Computed values

SiC [C2/m], -3.6% uniaxial strain along [100], other dimensions held by PET-OMat-S (machine-learned potential) → lowest optical phonon at the zone centre (negative if imaginary) 206.9 cm⁻¹
D022 vanadium trialuminide, at 600 K by DFT-r2SCAN (remark: metallic, and in good metals electrons carry most of the heat; the lattice part leaves out scattering by electrons, so may be too high) → lattice thermal conductivity (a) 22 W/(m K), lattice thermal conductivity (b) 22 W/(m K), lattice thermal conductivity (c) 12 W/(m K)
ordered InTe<sub>0.5</sub>S<sub>0.5</sub> [No. 31], +2% uniaxial strain along [001], other dimensions held by B3LYP → calculated smallest direct gap 2.265 eV
Sc<sub>3</sub>NiGa<sub>3</sub>Ge<sub>2</sub>(10-10) [No. 189], 5.7 Å film by DFT-PBEsol → work function 3.8 eV